Simulation summary

formula  space group  theory  result
Zr<sub>4</sub>Co<sub>3</sub>Ge  Pm, no. 6  DFT (r2SCAN)  μ<sub>0M</sub> 0.050 T; spin polarization P at the Fermi energy -8 %
RaMnF<sub>5</sub>  P2<sub>1</sub>2<sub>1</sub>2<sub>1</sub>, no. 19  r2SCAN+U  μ<sub>0M</sub> 0.44 T
RuIrS4  P21/c  DFT (r2SCAN)  μ<sub>0M</sub> 0.047 T; spin polarization P at the Fermi energy 26 %
Ag<sub>2</sub>InF<sub>6</sub>  P2<sub>1</sub>/c, no. 14  DFT (r2SCAN)  μ<sub>0M</sub> 0.081 T; spin polarization P at the Fermi energy -100 %
AgCu3F9  P21/m  DFT (r2SCAN)  μ<sub>0M</sub> 0.12 T; spin polarization P at the Fermi energy -60 %
CrV<sub>2</sub>Te<sub>6</sub>  C2/m, no. 12  r2SCAN+rVV10  μ<sub>0M</sub> 0.26 T; spin polarization P at the Fermi energy 37 %
Fe<sub>5</sub>Ti<sub>3</sub>O<sub>12</sub>  P1, no. 1  r2SCAN+U  μ<sub>0M</sub> 0.39 T
Cu2NpI6  C2/m  r2SCAN+rVV10  μ<sub>0M</sub> 0.10 T; spin polarization P at the Fermi energy 78 %
IrTa(PO4)3  P1  DFT (r2SCAN)  μ<sub>0M</sub> 0.051 T
Sc<sub>3</sub>Co<sub>8</sub>Cu  R3m, no. 160  DFT (r2SCAN)  μ<sub>0M</sub> 0.77 T; spin polarization P at the Fermi energy -60 %
Rb<sub>2</sub>NpF<sub>6</sub>  P-31m, no. 162  DFT (r2SCAN)  μ<sub>0M</sub> 0.18 T
FeRhPt2  P4/mmm  DFT (r2SCAN)  μ<sub>0M</sub> 1.03 T; spin polarization P at the Fermi energy -37 %
Rb<sub>3</sub>LaU<sub>2</sub>S<sub>6</sub>  C2/m, no. 12  r2SCAN+rVV10  μ<sub>0M</sub> 0.20 T
CrVI6  C2/c  r2SCAN+U+rVV10  μ<sub>0M</sub> 0.21 T
Cs<sub>3</sub>NpPu<sub>3</sub>Te<sub>8</sub>  R-3m, no. 166  r2SCAN+rVV10  μ<sub>0M</sub> 0.33 T
Mn<sub>6</sub>C<sub>2</sub>N  P-31m, no. 162  DFT (r2SCAN)  μ<sub>0M</sub> 1.96 T; spin polarization P at the Fermi energy -38 %
YNbSi  P4/nmm  DFT (r2SCAN)  μ<sub>0M</sub> 0.13 T; spin polarization P at the Fermi energy 31 %
Rb2V3F8  C2/m  r2SCAN+U  μ<sub>0M</sub> 0.16 T
LiPbPuCl<sub>6</sub>  P-31c, no. 163  r2SCAN+rVV10  μ<sub>0M</sub> 0.24 T
RbCuScCl<sub>6</sub>  C2, no. 5  r2SCAN+rVV10  μ<sub>0M</sub> 0.046 T
K<sub>4</sub>PaU<sub>3</sub>Se<sub>8</sub>  R-3m, no. 166  r2SCAN+rVV10  μ<sub>0M</sub> 0.27 T; spin polarization P at the Fermi energy 100 %
Rb2MgNp3O12  C2/m  r2SCAN+U  μ<sub>0M</sub> 0.037 T
Zr3VTe8  C2/m  r2SCAN+rVV10  μ<sub>0M</sub> 0.057 T; spin polarization P at the Fermi energy 61 %
AgCuPuS<sub>3</sub>  P-1, no. 2  DFT (r2SCAN)  μ<sub>0M</sub> 0.32 T; spin polarization P at the Fermi energy 86 %
double perovskite NiMnSc<sub>2</sub>O<sub>6</sub>  -  r2SCAN+U  μ<sub>0M</sub> 0.59 T
K<sub>2</sub>NaCrBr<sub>6</sub>  P2<sub>1</sub>/c, no. 14  r2SCAN+U+rVV10  μ<sub>0M</sub> 0.12 T
CsAuPuS3  Cmcm  r2SCAN+rVV10  μ<sub>0M</sub> 0.29 T
Fe<sub>2</sub>Ni  P-3m1, no. 164  DFT (r2SCAN)  μ<sub>0M</sub> 2.17 T; spin polarization P at the Fermi energy -72 %
Ca<sub>2</sub>RuO<sub>4</sub>  I4/mmm, no. 139  DFT (r2SCAN)  μ<sub>0M</sub> 0.26 T; spin polarization P at the Fermi energy -100 %
Ba<sub>6</sub>Te<sub>5</sub>  C2/m, no. 12  r2SCAN+rVV10  μ<sub>0M</sub> 0.020 T; spin polarization P at the Fermi energy -26 %
Sr<sub>2</sub>CrO<sub>4</sub>  Pna2<sub>1</sub>, no. 33  r2SCAN+U  μ<sub>0M</sub> 0.22 T
Rb<sub>2</sub>LiMnCl<sub>6</sub>  P-3m1, no. 164  r2SCAN+U+rVV10  μ<sub>0M</sub> 0.19 T